Computed values

GaIn3Se2S2 (No. 8) was studied in LDA, where its compression modulus equals 37 GPa. Within r2SCAN, Nb4As3N (P63/mmc) is found to have a density ρ of 7.96 g/cm^3, a decomposition energy (negative if stable) of 86 meV atom⁻¹, an E_coh per atom of 5.73 eV per atom and a Fermi-level density of states of 0.30 per eV per atom. a-In16.2Sn12Al9.4O62.4 was studied in r²SCAN+rVV10 (remark: a learned potential made the glass; this method failed its lab check; its conductivities tend to be low), where its kAF (T = 600 K) equals 0.920 W m⁻¹ K⁻¹. Within r²SCAN+rVV10, a-Ta8.6Te23.3O68.1 (remark: a learned potential made the glass) is found to have a density ρ of 6.10 g/cm^3. NiCr3Ta2 (No. 166) was studied in PBEsol, where its density of states within about 0.2 eV of the Fermi energy equals 1.371 states/eV per atom. A (100) slab of Al2Au2Sr (about 9 Å thick (on the ordered crystal's own axes)) was studied in HISS+SOC, where its calculated Eg equals 0.00 eV. A (11-20)-oriented surface of AlNiDy (No. 189) (no spin) was studied in r2SCAN, where its surface energy per unit area equals 1.51 J/m2. ZrHf2Sc4 (No. 71) was studied in r2SCAN, where its elastic constant C44 equals 40.0 GPa, its elastic constant C55 equals 31.7 GPa and its elastic constant C66 equals 44.4 GPa.